Simulation summary

* CdMnSn₂O₇ (space group Cmcm, no. 63): r2SCAN density 6.92 g/cm³, energy above competing phases 52 meV/atom, cohesive energy 4.57 eV/atom
* melt-quenched amorphous In₀.₇₅Zn₀.₂₅O₁.₃₇₅: r2SCAN+rVV10 (remark: a learned potential made the glass) density 6.61 g/cm³
* Sc₃InSe₄ (space group Pm, no. 6): r2SCAN+rVV10 density 5.07 g/cm³, energy above competing phases 24 meV/atom, cohesive energy 4.97 eV/atom, states at Fermi level 0.29 per eV per atom
* Lu₂CrO₆ (space group P2₁2₁2₁, no. 19): r2SCAN density 7.83 g/cm³, energy above competing phases 117 meV/atom, cohesive energy 6.09 eV/atom
* Th₅GeSe₄ (space group Immm, no. 71): r2SCAN density 9.63 g/cm³, energy above competing phases 5 meV/atom, cohesive energy 5.97 eV/atom, states at Fermi level 0.64 per eV per atom
* melt-quenched amorphous Al₂O₃-SiO₂-BaO (34.4 mol% SiO₂ and 9.4 mol% BaO, balance Al₂O₃): r2SCAN+rVV10 (remark: a learned potential made the glass) density 3.130 g/cm³, Young's modulus 109.551 GPa, mean coordination of the cations 4.622, mean bond length 1.889 Å, formation energy -3.170 eV/atom
* MoFe (space group R-3m, no. 166): r2SCAN density 9.35 g/cm³, energy above competing phases 144 meV/atom, cohesive energy 5.00 eV/atom, states at Fermi level 0.93 per eV per atom [experiment: MoFe (P42/mnm): density = 9 g/cm³]
* BaPd₅P₃ (space group Cmcm, no. 63): r2SCAN density 8.04 g/cm³, energy above competing phases 3 meV/atom, cohesive energy 4.37 eV/atom, states at Fermi level 0.40 per eV per atom